Computed values

crystal; space group; theory; result
Sr3ZnON2; P4/mmm; r2SCAN; "shear modulus 43.9 GPa; Young's modulus 111 GPa; Poisson ratio 0.26; density 4.80 g/cm³; hydrostatic bulk modulus 77.4 GPa; universal anisotropy index 0.51"
LiBaGdO3; Cmcm; r2SCAN; "shear modulus 42.2 GPa; Young's modulus 110 GPa; Poisson ratio 0.31; density 6.42 g/cm³; hydrostatic bulk modulus 93.6 GPa; universal anisotropy index 1.9"
Ba7Fe7F34; C2/m, no. 12; r2SCAN+U; "shear modulus 25.1 GPa; Young's modulus 65.7 GPa; Poisson ratio 0.31; density 4.54 g/cm³; hydrostatic bulk modulus 57.0 GPa; universal anisotropy index 0.16"
ScIr2Sn2; Pmmn, no. 59; r2SCAN+rVV10; "shear modulus 68 GPa; Young's modulus 179 GPa"